PET-OMat-S (machine-learned potential) predicts that monoclinic ZnMg3O4 (C2/m) (at a pressure of 6 GPa) has a mean lattice thermal conductivity at 300 K of 14.67 W/(m K) and a mean lattice thermal conductivity at 300 K with a single isotope of each element of 15.31 W/(m K).